Computed values

## Co5Ir in Cmmm, no. 65
DFT (r2SCAN) results
single-crystal elastic constant C44: 153 GPa
single-crystal elastic constant C55: 156 GPa
single-crystal elastic constant C66: 148 GPa

## C8H12N2O8Zn in P21/c
r2SCAN+rVV10 results
single-crystal elastic constant C46: -1.2 GPa

## CuSrTe3Y in P21/m, no. 11
r2SCAN+rVV10 results
single-crystal elastic constant C11: 54.4 GPa
single-crystal elastic constant C12: 28.3 GPa
single-crystal elastic constant C13: 33.5 GPa
single-crystal elastic constant C22: 92.0 GPa
single-crystal elastic constant C23: 21.2 GPa
single-crystal elastic constant C33: 63.8 GPa

## double perovskite Ba2HoO6Ru
DFT (r2SCAN) results
single-crystal elastic constant C11: 310 GPa
single-crystal elastic constant C12: 74.3 GPa
single-crystal elastic constant C44: 71.5 GPa

## Ba2Bi2Ca in Ibam, no. 72
r2SCAN+rVV10 results
single-crystal elastic constant C44: 11.3 GPa
single-crystal elastic constant C55: 15.6 GPa
single-crystal elastic constant C66: 9.5 GPa

## Ag5O4Te in C2/m, no. 12
DFT (r2SCAN) results
single-crystal elastic constant C11: 132 GPa
single-crystal elastic constant C12: 66.3 GPa
single-crystal elastic constant C13: 76.9 GPa
single-crystal elastic constant C22: 185 GPa
single-crystal elastic constant C23: 51.6 GPa
single-crystal elastic constant C33: 156 GPa

## PdSe4Y5 in C2/m, no. 12
DFT (r2SCAN) results
single-crystal elastic constant C11: 117 GPa
single-crystal elastic constant C12: 64.1 GPa
single-crystal elastic constant C13: 42.2 GPa
single-crystal elastic constant C22: 128 GPa
single-crystal elastic constant C23: 36.6 GPa
single-crystal elastic constant C33: 135 GPa

## ScPdPtZn in F-43m
DFT (r2SCAN) results
remark: elastically unstable
single-crystal elastic constant C11: 140 GPa
single-crystal elastic constant C12: 155 GPa
single-crystal elastic constant C44: 61.5 GPa

## La8PtZn2 in C2/m, no. 12
DFT (r2SCAN) results
single-crystal elastic constant C46: -0.1 GPa

## Mn3CrTe8 in R-3m
r2SCAN+rVV10 results
single-crystal elastic constant C11: 64.2 GPa
single-crystal elastic constant C12: 19.4 GPa
single-crystal elastic constant C13: 19.2 GPa
single-crystal elastic constant C33: 39.1 GPa
single-crystal elastic constant C44: 6.7 GPa
single-crystal elastic constant C14: -1.0 GPa

## SrY2GeN4 in Cmcm
DFT (r2SCAN) results
single-crystal elastic constant C11: 273 GPa
single-crystal elastic constant C12: 62.3 GPa
single-crystal elastic constant C13: 64.3 GPa
single-crystal elastic constant C22: 269 GPa
single-crystal elastic constant C23: 69.5 GPa
single-crystal elastic constant C33: 286 GPa

## Mg2O6ScW in P1, no. 1
r2SCAN+U results
single-crystal elastic constant C11: 304 GPa
single-crystal elastic constant C12: 135 GPa
single-crystal elastic constant C13: 108 GPa
single-crystal elastic constant C22: 286 GPa
single-crystal elastic constant C23: 114 GPa
single-crystal elastic constant C33: 267 GPa

## Co3Si4 in C2/m, no. 12
DFT (r2SCAN) results
single-crystal elastic constant C46: 14.1 GPa

## Cu2O4Zn in I41/a, no. 88
DFT (r2SCAN) results
single-crystal elastic constant C11: 261 GPa
single-crystal elastic constant C12: 97.0 GPa
single-crystal elastic constant C13: 89.6 GPa
single-crystal elastic constant C33: 242 GPa
single-crystal elastic constant C44: 57.1 GPa
single-crystal elastic constant C66: 29.2 GPa

## C3Mn2O9 in P-1, no. 2
r2SCAN+U results
single-crystal elastic constant C11: 123 GPa
single-crystal elastic constant C12: 27.3 GPa
single-crystal elastic constant C13: 27.6 GPa
single-crystal elastic constant C22: 38.1 GPa
single-crystal elastic constant C23: 27.3 GPa
single-crystal elastic constant C33: 38.3 GPa

## Mg2PtSi in P63/mmc, no. 194
DFT (r2SCAN) results
single-crystal elastic constant C11: 242 GPa
single-crystal elastic constant C12: 107 GPa
single-crystal elastic constant C13: 37.5 GPa
single-crystal elastic constant C33: 166 GPa
single-crystal elastic constant C44: 61.0 GPa

## Ag3Te4V in P-43m, no. 215
r2SCAN+rVV10 results
single-crystal elastic constant C11: 38.2 GPa
single-crystal elastic constant C12: 13.8 GPa
single-crystal elastic constant C44: 6.3 GPa

## GaMgPd4Zn2 in P4/mmm, no. 123
DFT (r2SCAN) results
single-crystal elastic constant C11: 200 GPa
single-crystal elastic constant C12: 103 GPa
single-crystal elastic constant C13: 133 GPa
single-crystal elastic constant C33: 153 GPa
single-crystal elastic constant C44: 75.6 GPa
single-crystal elastic constant C66: 58.3 GPa

## La5PdSe4 in I4/mmm
r2SCAN+rVV10 results
single-crystal elastic constant C11: 110 GPa
single-crystal elastic constant C12: 73.6 GPa
single-crystal elastic constant C13: 35.6 GPa
single-crystal elastic constant C33: 149 GPa
single-crystal elastic constant C44: 20.9 GPa
single-crystal elastic constant C66: 72.0 GPa

## Sc3IrCu in Cmcm
DFT (r2SCAN) results
single-crystal elastic constant C11: 168 GPa
single-crystal elastic constant C12: 72.1 GPa
single-crystal elastic constant C13: 61.8 GPa
single-crystal elastic constant C22: 123 GPa
single-crystal elastic constant C23: 73.0 GPa
single-crystal elastic constant C33: 167 GPa

## Li3PaSe4 in P2/c, no. 13
DFT (r2SCAN) results
single-crystal elastic constant C44: 18.2 GPa
single-crystal elastic constant C55: 17.8 GPa
single-crystal elastic constant C66: 17.1 GPa
single-crystal elastic constant C15: 3.3 GPa
single-crystal elastic constant C25: -3.6 GPa
single-crystal elastic constant C35: -2.0 GPa

## Ca3Zn4Al2 in C2/m
DFT (r2SCAN) results
single-crystal elastic constant C46: -8.0 GPa

## Ge4Hf3Sc in Pm, no. 6
DFT (r2SCAN) results
single-crystal elastic constant C46: -2.7 GPa

## Ga6Sn2Zn in C2/m, no. 12
DFT (r2SCAN) results
single-crystal elastic constant C44: 1.2 GPa
single-crystal elastic constant C55: 5.9 GPa
single-crystal elastic constant C66: 6.0 GPa
single-crystal elastic constant C15: 2.8 GPa
single-crystal elastic constant C25: 5.9 GPa
single-crystal elastic constant C35: -2.2 GPa